Computed values

WTiHfGe6 in No. 3 by DFT (r2SCAN) -> DOS within ~0.4 eV of EF 0.298 states/eV per atom
VMo3S6Se2 in No. 187, Sb_S (site 2 of 3), 1/18 substitution by rVV10 -> DOS within ~0.4 eV of EF 0.281 states/eV per atom, near-EF spin polarization -0.70 %, net magnetic moment of the simulation cell (spin only) 2.779 μ_B, highest spin magnetic moment among all atomic sites 0.883 μ_B
In2Sr3O4Te2 in No. 166, under an applied pressure of 1.5 GPa by HSE06+D3(BJ) (remark: doubtful: it relaxed to a cell whose proportions differ from the given one's by over 8%) -> DOS within ~0.4 eV of EF 0.158 states/eV per atom
NiAu4Cu3 in Pmmm by DFT-PBEsol -> DOS within ~0.4 eV of EF 0.490 states/eV per atom